Calculated properties

At the r2SCAN level, Fe3RhIr12 (space group P4/mmm) shows an E_above_hull of 31 meV/atom, a cohesive energy per atom of 6.62 eV/atom, a N(EF) of 0.83 per eV per atom, a γ_bare of 31.0 mJ/(mol K²), a mass per unit volume of 19.29 g/cc and a ΔHf (incl. SOC) of -0.074 eV/atom. According to r2SCAN, Suzuki phase Na6CdCl8 has a molar heat capacity at constant volume at 50 K of 120 J/(mol K), a molar heat capacity at constant volume at 100 K of 260 J/(mol K), a molar heat capacity at constant volume at 200 K of 339 J/(mol K), a molar heat capacity at constant volume at 298 K of 357 J/(mol K), a molar heat capacity at constant volume at 600 K of 370 J/(mol K) and a molar heat capacity at constant volume at 1000 K of 372 J/(mol K). At the r²SCAN+rVV10 level, SnTe2Se6 (space group C2/m) shows a molar heat capacity at constant volume at 50 K of 99.9 J/(mol K), a molar heat capacity at constant volume at 100 K of 172.8 J/(mol K), a molar heat capacity at constant volume at 200 K of 208.8 J/(mol K), a molar heat capacity at constant volume at 298 K of 216.9 J/(mol K), a molar heat capacity at constant volume at 600 K of 222.3 J/(mol K) and a molar heat capacity at constant volume at 1000 K of 224.1 J/(mol K). At the r2SCAN level, Au6ZnSb (space group C2/m) shows an E_above_hull of 79 meV/atom, a cohesive energy per atom of 3.08 eV/atom, a N(EF) of 0.29 per eV per atom, a γ_bare of 5.52 mJ/(mol K²), a mass per unit volume of 15.33 g/cc and a ΔHf (incl. SOC) of -0.002 eV/atom. At the r2SCAN level, CuNiAsS2 (space group Cmc21) shows an E_above_hull of 7 meV/atom, a cohesive energy per atom of 3.82 eV/atom, a N(EF) of 0.40 per eV per atom, a γ_bare of 4.70 mJ/(mol K²) and a mass per unit volume of 5.43 g/cc. According to r²SCAN+rVV10, SrAgAs (space group I41md) has an E_above_hull of 75 meV/atom, a cohesive energy per atom of 3.57 eV/atom, a N(EF) of 0.03 per eV per atom, a γ_bare of 0.21 mJ/(mol K²) and a mass per unit volume of 5.96 g/cc. According to r2SCAN, Nb2CrSi6 (space group C222) has an E_above_hull of 65 meV/atom, a cohesive energy per atom of 5.31 eV/atom, a N(EF) of 0.15 per eV per atom, a γ_bare of 3.15 mJ/(mol K²) and a mass per unit volume of 5.44 g/cc. At the r2SCAN level, Cu5Au5In2 (space group C2/m) shows an E_above_hull of 53 meV/atom, a cohesive energy per atom of 3.52 eV/atom, a N(EF) of 0.28 per eV per atom, a γ_bare of 7.9 mJ/(mol K²), a mass per unit volume of 13.47 g/cc and a ΔHf (incl. SOC) of -0.081 eV/atom.